Calculations on Al1 Hf1 Li1 Pt1 [F-43m, No. 216] with GGA-PBE yield a crystal density of 10.69 g cm⁻³, a decomposition energy ΔEd (compound minus competing phases) of -97 meV atom⁻¹ and a cohesive energy (E_coh) of 5.11 eV atom⁻¹.
With r²SCAN, we obtain for K₅H(CN₂)₂ [P4/ncc, No. 130] a crystal density of 2.04 g cm⁻³, a decomposition energy ΔEd (compound minus competing phases) of -4 meV atom⁻¹ and a cohesive energy (E_coh) of 3.96 eV atom⁻¹.